Simulation summary

When orthorhombic CaRuGa2 (Pnma) is calculated with r2SCAN, the mean Bader charge (Ca) is 1.35 e, the mean Bader charge (Ru) is -1.10 e and the mean Bader charge (Ga) is -0.13 e.
When tetragonal LaCuSiN (P4/nmm) is calculated with r2SCAN, the mean Bader charge (La) is 1.75 e, the mean Bader charge (Cu) is -0.33 e, the mean Bader charge (Si) is 0.64 e and the mean Bader charge (N) is -2.06 e.
We ran r2SCAN on orthorhombic Ba2Cu5Al5 (Amm2) and found that its mean Bader charge (Ba) is 1.17 e, its mean Bader charge (Cu) is -1.33 e and its mean Bader charge (Al) is 0.86 e.
We ran r2SCAN on YAg2Al5 (Immm) and found that its mean Bader charge (Y) is 1.69 e, its mean Bader charge (Ag) is -2.46 e and its mean Bader charge (Al) is 0.65 e.
We ran r2SCAN+rVV10 on IrNb4Se10 (P-1) and found that its mean Bader charge (Ir) is 0.15 e, its mean Bader charge (Nb) is 1.60 e and its mean Bader charge (Se) is -0.66 e.
When hexagonal YTh2B6C3 (P6/mmm) is calculated with r2SCAN, the mean Bader charge (Y) is 1.67 e, the mean Bader charge (Th) is 2.08 e, the mean Bader charge (B) is 0.27 e and the mean Bader charge (C) is -2.48 e.
When orthorhombic Y2AgZn3 (Fmmm) is calculated with r2SCAN, the mean Bader charge (Y) is 1.66 e, the mean Bader charge (Ag) is -1.16 e and the mean Bader charge (Zn) is -0.72 e.
We ran r2SCAN on orthorhombic Tl2BaCeF8 (Pmmm) and found that its mean Bader charge (Tl) is 0.90 e, its mean Bader charge (Ba) is 1.73 e, its mean Bader charge (Ce) is 2.65 e and its mean Bader charge (F) is -0.77 e.
When orthorhombic Sm2CuAs3O (Pnma) is calculated with r2SCAN, the mean Bader charge (Sm) is 1.84 e, the mean Bader charge (Cu) is 0.10 e, the mean Bader charge (As) is -0.79 e and the mean Bader charge (O) is -1.40 e.
When hexagonal La3RhIn3Pb2 (P-62m) is calculated with r2SCAN, the mean Bader charge (La) is 1.40 e, the mean Bader charge (Rh) is -1.21 e, the mean Bader charge (In) is -0.15 e and the mean Bader charge (Pb) is -1.27 e.
When tetragonal Sc5CuAu4 (P4/mmm) is calculated with r2SCAN, the mean Bader charge (Sc) is 1.62 e, the mean Bader charge (Cu) is -1.44 e and the mean Bader charge (Au) is -1.67 e.
We ran r2SCAN+rVV10 on rhombohedral NaDySe2 (R-3m) and found that its mean Bader charge (Na) is 0.86 e, its mean Bader charge (Dy) is 1.89 e and its mean Bader charge (Se) is -1.38 e.